Computed values

compound & space group & system & theory & remark & result \\
\hline
CsPOBrCl3 & P1 & - & DFT-PBEsol & doubtful & hole mass (harmonic mean over directions) 3.831 m_e \\
CsCaI3 & Cmcm & on the lattice of CsPbI3 & SG4 & - & mean electronic relative permittivity 3.446; long-wavelength refractive index (mean over directions) 1.856 \\
BiSb₃Te₆ & Cm, monoclinic & - & r2SCAN+rVV10 & - & mean Bader charge (Bi) 0.76 e; mean Bader charge (Sb) 0.60 e; mean Bader charge (Te) -0.43 e \\
C₇H₈N₂S & P2₁/c, monoclinic & - & r2SCAN+rVV10 & - & mean electron mass 4.80 electron masses \\
ordered Zr₀.₅Ti₀.₅RuIrAl & P4̄m2, tetragonal & - & DFT-HSE06 & - & computed least direct gap 0.86 eV; density 11.13 g/cm³; energy above competing phases 12 meV/atom \\
Mg3HfIn4 & I4/mmm & - & DFT-r2SCAN & - & energy of formation -0.13 eV per atom \\
Nb₂Ru₂In & Cmcm, orthorhombic & - & DFT-r2SCAN & - & field gradient Vzz (In) 7.30 ×10²¹ V/m²; field gradient's asymmetry (In) 0.68; quadrupole coupling size (In) 136 MHz; highest NQR line (In) 21.9 MHz \\
TiAlC₂ & P4/mmm, tetragonal & - & DFT-PBEsol & - & density of states within about 0.2 eV of the Fermi level 0.518 states/eV per atom; mean Fermi velocity 4.342 10⁵ m/s; shear modulus (Hill average) 110.6 GPa; Young's modulus (Hill average) 285.4 GPa; elastic constant C11 393.4 GPa; elastic constant C12 174.5 GPa \\
SrCuScSeS₂ & Cmcm, orthorhombic & hole-type charge carriers & r2SCAN+SOC & The undoped crystal's own electrons and holes change the coefficient by 10 μV/K or more up to 10¹⁸ per cm³ at 900 K, and the second set's often at heavier doping and lower temperature too. Those values hang on the gap, and on giving electrons and holes the same relaxation time. r2SCAN usually makes a gap too narrow. HSE06 gives these bands a gap of 1.68 eV & Seebeck coefficient at 900 K (doping 1e+18 per cm³) 606 μV/K; Seebeck coefficient at 900 K (doping 1e+19 per cm³) 495 μV/K; Seebeck coefficient at 900 K (doping 1e+20 per cm³) 302 μV/K; Seebeck coefficient at 900 K (doping 1e+21 per cm³) 125 μV/K \\
P63/mmc WB2(0001) on P-3m1 CaZn2As2(0001) & - & - & r2SCAN+rVV10 & - & shortest distance across 2.56 Å; interface dipole 0.89 eV \\
LaNiRhB₂C & I4̄m2, tetragonal & - & DFT-r2SCAN & - & nearest neighbours (B–C) 1.50 Å; nearest neighbours (Ni–B) 2.17 Å; nearest neighbours (Rh–B) 2.17 Å; nearest neighbours (La–C) 2.69 Å \\
Li₁₄Mn₂O₉ & P3̄, trigonal & +3% isotropic strain within the (0001) plane & r2SCAN+rVV10 & - & largest spin moment on one atom 3.990 μB; energy relative to the unstrained cell 7.338 meV/atom; mean in-plane stress, positive in tension 4.099 GPa \\
CuBSeS & Cc & - & r2SCAN+SOC & - & undoped carriers of each sign (900 K) 2.1e+15 per cm³ \\
Gd₂SiBr₂ & P3̄m1, trigonal & - & r2SCAN+rVV10 & - & largest spin moment within a sphere 7.04 μB \\
Nb₂MoO₈ & P1, triclinic & Hᵢ, growth conditions giving the lowest defect formation energy & r2SCAN with HSE06 band edges & further charges may be stable & formation energy with Fermi level in mid gap -0.45 eV \\
MgSeO4 & Cmcm & interstitial Li, in equilibrium with the phases into which the crystal would decompose & r2SCAN with HSE06 band edges & further charges may be stable & formation energy with Fermi level in mid gap 0.51 eV \\
wurtz-stannite Cu₂ZnSiS₄ & - & - & r2SCAN, averaged at 300 K, over all directions & - & mean hole mass 1.14 mₑ \\
VNi₇Si₁₆ (100) surface & Fm3̄m, cubic & - & DFT-r2SCAN & - & surface energy 1.27 J/m² \\
TiSi & P4/mmm & - & AM05 & doubtful & density of states within about 0.2 eV of the Fermi level 0.528 states/eV per atom \\
Ag₂Zn₃Ga₂ & C2/m, monoclinic & - & DFT-r2SCAN & - & width of hyperbolic range 0.00 eV; mean interband ε2 from 800 to 2500 nm 54 \\
Mg₂IrSi₂ & P4/mbm, tetragonal & - & DFT-r2SCAN & - & mean Bader charge (Mg) 1.63 e; mean Bader charge (Ir) -1.98 e; mean Bader charge (Si) -0.64 e \\
SiSeS & P2₁/c, monoclinic & mobile electrons & r2SCAN+SOC & - & Seebeck coefficient at 300 K (doping 1e+18 per cm³) -635 μV/K; Seebeck coefficient at 300 K (doping 1e+19 per cm³) -437 μV/K; Seebeck coefficient at 300 K (doping 1e+20 per cm³) -242 μV/K; Seebeck coefficient at 300 K (doping 1e+21 per cm³) -76 μV/K \\
Heusler Pd2TiSn & Fm-3m & (110) surface & DFT-r2SCAN & - & work function 4.43 eV \\
ZrW4Mo5 & P4/mmm & - & OFR2 & doubtful: it includes the strain energy of another functional's geometry & energy of formation -0.02 eV per atom \\